DFT results

NaCuZrS₃ (space group Cmcm), positive charge carriers (holes) by r2SCAN + SOC (remark: The undoped crystal's own electrons and holes change the coefficient by 10 μV/K or more up to 10¹⁸ per cm³ at 600 K and up to 10¹⁹ at 900 K, and the second set's often at heavier doping and lower temperature too. Those values hang on the gap, and on giving electrons and holes the same relaxation time. r2SCAN usually makes a gap too narrow. HSE06 gives these bands a gap of 1.40 eV) → peak τ-scaled power factor σS²/τ at 300 K 9.6 ×10¹⁰ W/(m K² s), peak τ-scaled power factor σS²/τ at 600 K 18 ×10¹⁰ W/(m K² s), peak τ-scaled power factor σS²/τ at 900 K 28 ×10¹⁰ W/(m K² s)
LaAlO₃ (space group I4/mcm), mobile electrons by HSE06 + SOC → Seebeck coefficient (1e+18 cm⁻³ doping, 600 K) -489 μV/K, Seebeck coefficient (1e+19 cm⁻³ doping, 600 K) -294 μV/K, Seebeck coefficient (1e+20 cm⁻³ doping, 600 K) -122 μV/K
IrCuNi₂Al₄ (space group R-3m) by PET-OMat-S (machine-learned potential) → volume 12.8 Å³ per atom
HSeF (space group P1) by r2SCAN+rVV10 → number of 1s electrons per hydrogen atom in filled states 0.3, EF-referenced center of mass of the occupied H 1s partial DOS -10.29 eV, number of 4p electrons per selenium atom in filled states 3.8, EF-referenced center of mass of the occupied Se 4p partial DOS -3.44 eV, number of 2p electrons per fluorine atom in filled states 5.6, EF-referenced center of mass of the occupied F 2p partial DOS -6.80 eV